Within DFT-r2SCAN, Ta4NbW (P4/mmm, no. 123) is found to have a shear modulus of 62.9 GPa, a Young's modulus of 172 GPa, a Poisson ratio of 0.37, a density of 15.7 g/cm³, a hydrostatic bulk modulus of 212 GPa and a universal anisotropy index of 0.14.